First-principles data

Within DFT-r2SCAN, MgScCrS4 [Imma, orthorhombic] is found to have a conduction-band effective mass along a of 0.71 mₑ, an electron effective mass me* along the b direction of 0.96 mₑ and a me* along c of 1.8 mₑ.

Within r2SCAN+rVV10, PSeS3 [P2_1/c, monoclinic] is found to have an electron effective mass along a direction 3° from [001] of 0.36 mₑ, an electron effective mass me* along the b direction of 1.2 mₑ and an effective mass of conduction electrons along a direction inclined 3° to the reciprocal lattice vector a* of 1.8 mₑ.

Within r2SCAN+rVV10, K2SrNpCl8 [P2/m] is found to have a me* along c of 9.9 mₑ.

CsFeSbCl6 [C2] was studied in r2SCAN+U+rVV10, where its effective electron mass at 3° to the a direction equals 9.2 mₑ.

Within DFT-r2SCAN, InZrF5 [C2/c, monoclinic] is found to have a me* along c of 1.4 mₑ.

CsKMgH4 [Cmcm, orthorhombic] was studied in DFT-r2SCAN, where its conduction-band effective mass along a equals 0.61 mₑ, its me* along c equals 0.66 mₑ and its electron effective mass me* along the b direction equals 1.2 mₑ.

LaRhSbO6 [P312] was studied in DFT-r2SCAN, where its conduction-band effective mass parallel to the ab plane equals 6.5 mₑ and its me* along c equals 9.5 mₑ.

Within DFT-r2SCAN, Na2MgZn2Se4 [C2/m] is found to have a me* (9° from c*) of 0.24 mₑ and an electron effective mass perpendicular to that direction of 0.20 mₑ.

Within r2SCAN+rVV10, CsLiAg2Br4 [I222, orthorhombic] is found to have a conduction-band effective mass along a of 0.38 mₑ, an electron effective mass me* along the b direction of 0.45 mₑ and a me* along c of 0.74 mₑ.

PtO2 (platinum dioxide) [R-3m, rhombohedral] was studied in r2SCAN+rVV10, where its conduction-band effective mass parallel to the ab plane equals 1.1 mₑ and its me* along c equals 1.8 mₑ.

GaSF [P3m1] was studied in r2SCAN+rVV10, where its conduction-band effective mass parallel to the ab plane equals 0.22 mₑ and its me* along c equals 0.83 mₑ.

Ca3Fe2O6 [I4/mmm, tetragonal] was studied in r2SCAN+U, where its conduction-band effective mass parallel to the ab plane equals 1.3 mₑ and its me* along c equals 1.7 mₑ.

Within DFT-r2SCAN, LaRhIrO6 [P-31c, trigonal] is found to have a conduction-band effective mass parallel to the ab plane of 5.6 mₑ.

Within r2SCAN+rVV10, NaTlPb2Cl6 [R3] is found to have a conduction-band effective mass parallel to the ab plane of 1.5 mₑ and a me* along c of 1.8 mₑ.

Within r2SCAN+rVV10, LiBiNpS4 [Imma, orthorhombic] is found to have an electron effective mass me* along the b direction of 5.4 mₑ, a me* along c of 12 mₑ and a conduction-band effective mass along a of 24 mₑ.

CeTeI [Pmmn, orthorhombic] was studied in r2SCAN+rVV10, where its electron effective mass me* along the b direction equals 10 mₑ and its conduction-band effective mass along a equals 22 mₑ.

BaGaF5 [C2/c, monoclinic] was studied in DFT-r2SCAN, where its electron effective mass along a direction 6° from [001] equals 0.54 mₑ, its effective mass of conduction electrons along a direction inclined 6° to the reciprocal lattice vector a* equals 0.60 mₑ and its electron effective mass me* along the b direction equals 0.63 mₑ.

Li4PtGeO6 [C2, monoclinic] was studied in DFT-r2SCAN, where its me* (6° from [101]) equals 2.4 mₑ, its electron effective mass me* along the b direction equals 4.3 mₑ and its me* (6° from [10−1]) equals 6.6 mₑ.

Within r2SCAN+U, V2P3O10 [P2_1/m, monoclinic] is found to have an electron effective mass me* along the b direction of 1.8 mₑ.

Within r2SCAN+rVV10, Rb3I2Br [Immm, orthorhombic] is found to have a me* along c of 0.36 mₑ, an electron effective mass me* along the b direction of 0.36 mₑ and a conduction-band effective mass along a of 0.37 mₑ.

Li6Y(BO3)3 [P21/c] was studied in DFT-r2SCAN, where its me* (8° from [10−1]) equals 0.53 mₑ, its me* (3° from [101]) equals 0.78 mₑ and its electron effective mass me* along the b direction equals 0.95 mₑ.

Within r2SCAN+U, GdCrSeO6 [P-31c, trigonal] is found to have a conduction-band effective mass parallel to the ab plane of 2.5 mₑ and a me* along c of 1.5 mₑ.

Within r2SCAN+U, AgNi(CO3)2 [C2/c, monoclinic] is found to have a me* (10° from [101]) of 4.7 mₑ and a me* (6° from [10−1]) of 7.9 mₑ.

Within DFT-r2SCAN, CaGeO3 [C2/c] is found to have a me* (4° from c*) of 0.44 mₑ, an effective electron mass at 4° to the a direction of 0.47 mₑ and an electron effective mass me* along the b direction of 0.48 mₑ.